Computed values

compound; functional; remark; static dielectric constant κ of the film's parent bulk crystal perpendicular to the interface; bulk electronic dielectric constant of the film material normal to the interface
NiAl(110) with a LaLuO3(100) overlayer; r2SCAN+rVV10; this method missed its lab check; 25.0; 4.44